Within r²SCAN, Ti₄W₂Ge₃C₃ in C2/c, no. 15 is found to have a Ge 4p electron count per atom (filled states) of 2.9, a mean energy of the filled germanium 4p states measured from the Fermi level of -3.65 eV, a C 2p electron count per atom (filled states) of 3.3 and a mean energy of the filled carbon 2p states measured from the Fermi level of -4.69 eV.
Within r²SCAN, La₂Cu(SeO₃)₄ in P2₁/c, no. 14 is found to have a stiffness matrix element C46 of -11.4 GPa.
Within r²SCAN, intermetallic Ti₃Co₂Pt in P4/mmm, no. 123 is found to have a CIE L* of 74, a CIELAB a* (+ red, − green) of 1, a CIE 1976 b* coordinate of -3 and a C*_ab of 3.
Within r2SCAN+U, Fe₂GaO₂(BO₃) in Pbam, no. 55 is found to have a stiffness matrix element C44 of 24.0 GPa, a stiffness matrix element C55 of 44.5 GPa and a stiffness matrix element C66 of 95.3 GPa.
ferrous metasilicate in Pbca, no. 61 was studied in HSE, where its B_0 equals 75 GPa. In experiments on it, the bulk modulus is 100 GPa (orthoferrosilite).
Within PBEsol+DMFT, Al substituting for Sn in CoPt9Sn2 in P4/mmm (1 in 4) (remark: not the ground state) is found to have a largest persistent d-electron local moment in the paramagnet of 1.906 μ_B and a largest instantaneous d-shell magnetic moment of 2.073 μ_B.
Within HSE, the Sc(Hf)–Ta(Hf) complex in HZO in Pc, no. 7 (ordered alloy phase) (remark: some electrons of Sc_Hf–Ta_Hf(-4) may be the host's own; some electrons of Sc_Hf–Ta_Hf(-5) may be the host's own) is found to have a (5-/4-) transition level above the valence band of 5.57 eV and a (5-/4-) transition level below the conduction band of 0.01 eV.
intermetallic Sc₄Co₃Ga₁₆ in P4/mmm, no. 123 was studied in r²SCAN, where its σ_abs/V for a small spherical nanoparticle in water at λ = 400–700 nm equals 10 μm²/μm³ and its σ_abs/V for a small spherical nanoparticle in water at λ = 700–1350 nm equals 3.5 μm²/μm³.
Within r²SCAN, intermetallic IrPd₂Zn₈ in Immm, no. 71 is found to have a CIE L* of 79, a CIELAB a* (+ red, − green) of 1, a CIE 1976 b* coordinate of 7 and a C*_ab of 7.
Rb₂Ga₂Sb₂O₇ in P3̄m1, no. 164 was studied in r²SCAN, where its modulus of rigidity equals 21.7 GPa, its Young's modulus of elasticity equals 56.5 GPa, its ν equals 0.30, its crystal density equals 4.46 g cm⁻³, its bulk modulus under hydrostatic loading equals 40.9 GPa and its universal anisotropy index (5G_V/G_R + K_V/K_R − 6) equals 3.0.
Within HSE, Sr2PbO4-type cadmium stannate is found to have a theoretical E_gap of 2.0 eV.
Within r2SCAN+rVV10, the Ag(Pt) defect in intermetallic PtNi₃CuAl₃ in P4mm, no. 99 (1 of 4 replaced) is found to have an electronic density of states near the Fermi level (within about 0.4 eV) of 0.398 states/eV per atom.